First-principles data

According to r²SCAN, Ta3SbS8 (P63mc) has a L* of 64, a color coordinate a* of 6, a yellowness (b*) of -3 and a chroma in the CIE L*a*b* colour space of 6.
According to r²SCAN+rVV10, AlGa2N2P (P63mc) has an electronic density of states near the Fermi level (within about 0.4 eV) of 0.052 states/eV per atom.
At the r²SCAN+rVV10 level, amorphous Zr0.5Ti0.36Bi0.14O1.93 (remark: a learned potential made the glass) shows a constant-volume specific heat (harmonic approximation, 500 K) of 0.533 kJ/(kg K) and a constant-volume specific heat (harmonic approximation, 600 K) of 0.550 kJ/(kg K).
According to r²SCAN, Ti4ZnSn (C2/m) has a calculated energy gap including spin-orbit interaction of 0.00 eV.
At the HSE06+SOC level, AlAs0.3125P0.6875/Al0.4375Ga0.5625As, (001) orientation, at the in-plane lattice constant of GaAs shows a conduction band offset (Al0.4375Ga0.5625As relative to AlAs0.3125P0.6875) of 0.582 eV, a valence band offset (AlAs0.3125P0.6875 relative to Al0.4375Ga0.5625As) of -0.547 eV, a calculated band gap Eg of AlAs0.3125P0.6875 of 1.880 eV and a calculated band gap Eg of Al0.4375Ga0.5625As of 1.916 eV.
At the r²SCAN level, PrMgPt (P-62m) shows a wavelength of the dip in reflectivity of 400 nm and a reflectance at the dip minimum of 35 %.
At the r²SCAN+rVV10 level, GaZn2CuS4 (I-4) shows a net magnetization of 0.00 μB per atom.
At the GGA-PBEsol level, Ga2AlBSb4 (P3m1) (+2% biaxial strain in the (0001) plane) shows a lowest zone-centre optic mode frequency (negative when imaginary) of 36.56 cm^-1.
According to r²SCAN, AlZnON (Pca21) (remark: signs depend on the cell's orientation) has a r33 Pockels coefficient of -1.81 pm/V, a r51 Pockels coefficient of 1.53 pm/V, a r13 Pockels coefficient of 0.86 pm/V, a r23 Pockels coefficient of -0.79 pm/V and a r42 Pockels coefficient of 0.54 pm/V.
At the r²SCAN+SOC level, free carriers (electrons) in RhGaS3 (Pnma) shows a Seebeck coefficient (1e+18 cm⁻³ doping, 300 K) of -665 μV K⁻¹, a Seebeck coefficient (1e+19 cm⁻³ doping, 300 K) of -467 μV K⁻¹, a Seebeck coefficient (1e+20 cm⁻³ doping, 300 K) of -274 μV K⁻¹ and a Seebeck coefficient (1e+21 cm⁻³ doping, 300 K) of -115 μV K⁻¹.
At the HSE level, ZrYBa2O6 (C2/m) shows a calculated band gap of 0.00 eV.
According to r²SCAN, Pt7MnY2P3 (I-4m2) has a volume per atom of 16.8 Å3/atom.
According to r²SCAN, HfGd2O5 (Pnma) (at 600 kelvin) has a heat-carrier mean free path (median) of 29 nm, a median speed of heat-carrying phonons of 2.6 km/s and a median heat-carrier lifetime of 11 ps.
According to r²SCAN, Rh2CrS4 (P4122) has a formation energy from the elements of -0.65 eV atom⁻¹.
According to r²SCAN+U, MnZn2Rb3F9 (P-3m1) has a hole effective mass mh* in the (001) plane of 2.2 m_e and a hole effective mass along the c axis of 3.7 m_e.
According to r²SCAN+rVV10, 2L-TiTeSe has a normal stiffness per unit area of 59.1 GPa/nm, an interlayer sliding stiffness of 19.4 GPa/nm and a vertical distance between the layers' facing surface atoms of 3.234 Å.